Computed values

[r2SCAN+rVV10] BiPt2Te2 [P63/mmc]: E_exf per unit area = 37.4 meV/Å^2, energy per atom required to isolate a layer from the bulk = 113 meV atom⁻¹, monolayer DOS at EF = 0.46 per eV per atom, Φ_monolayer = 4.80 eV, monolayer thickness t (top to bottom atomic plane) = 5.35 Å